{"formula": "monoclinic Ba2O5Te2", "sg": "Pm", "xc": "DFT (r2SCAN)", "highest thickness-shear piezoelectric coupling K² [%]": 17.2, "largest effective transverse piezoelectric coefficient of a clamped film [C m⁻²]": 0.69, "(e31,f²/ε)_max [GPa]": 4.0}
{"formula": "tetragonal Al2AsCuSe2", "sg": "I-4m2", "xc": "DFT (r2SCAN)", "highest thickness-shear piezoelectric coupling K² [%]": 0.0, "largest effective transverse piezoelectric coefficient of a clamped film [C m⁻²]": 0.02, "(e31,f²/ε)_max [GPa]": 0}